DFT results

[r2SCAN] RbPaSe3 (Pnma): magnetic moment per formula unit = 0.00 μB
[r2SCAN+rVV10] ScCsCl2F2 (P4/mmm, No. 123): total spin moment per formula unit = 0.00 μB